Simulation summary

Li5AlSi2O8 (space group C2) was studied in G0W0 from r2SCAN, where its calculated band gap by G0W0 equals 8.42 eV.
Within G0W0 from r2SCAN, Ba6SrZr(BO3)6 (space group R-3) is found to have a calculated band gap by G0W0 of 7.06 eV.
KNaAl2Te2S2 (space group P-1) was studied in G0W0 from r2SCAN, where its calculated band gap by G0W0 equals 4.13 eV.
Within G0W0 from r2SCAN, double perovskite Ba2ZnUO6 is found to have a calculated band gap by G0W0 of 4.33 eV.
Within G0W0 from r2SCAN, MgHgSi2P4 (space group I-4) (against: GaP) is found to have a calculated band gap by G0W0 of 2.31 eV.
Measurements on NaSbO3 (ilmenite, R-3) find a band gap of 3.6 eV. perovskite sodium metaantimonate was studied in G0W0 from r2SCAN, where its calculated band gap by G0W0 equals 3.77 eV.